First-principles data

MoAg (P4/mmm) by AM05 → unit cell volume (2 atoms) 31.49 Å³
Ta2MoSi2 (P4/mbm) by PET-OMAD-S (machine-learned potential) → unit-cell volume 150.0 Å³, number of atoms in the cell 10, volume per atom 15.00 Å³
HfFeCoIn (F-43m) by PET-OMat-S (machine-learned potential) → unit cell volume 241.7 Å³, number of formula units Z 4, volume per atom 15.11 Å³
Hf3S8Sn (#121) by SevenNet-l3i5 (machine-learned potential) → volume of the unit cell (Z = 2) 503.8 Å³
Os2P2Sr (#139) by r²SCAN → conventional cell volume 187.0 Å³, number of atoms in the cell 10
V3W3RhGa (R3) by GGA-PBEsol → unit cell volume (hexagonal axes, 24 atoms) 342.2 Å³, volume per atom 14.26 Å³
I2Ni (#62) by r2SCAN+rVV10 → cell volume V (12 atoms) 343.9 Å³
zinc-blende GaN (F-43m) by GGA-PBE → unit cell volume (Z = 4) 94.16 Å³
rhombohedral Sb by MS0 → unit cell volume (hexagonal axes, 6 atoms) 178.8 Å³
Cs2F6GeRn (#139) by r2SCAN+rVV10 → cell volume V (Z = 2) 441.4 Å³
Cd3Mg2Se3Te2 (#160) by PET-MAD-S 1.6+D3(BJ) (machine-learned potential) → volume of the unit cell (hexagonal axes) 894.4 Å³, number of formula units Z 3
O2Ti (#180) by PET-OMat-S (machine-learned potential) → volume of the conventional unit cell (9 atoms) 182.1 Å³, volume per atom 20.24 Å³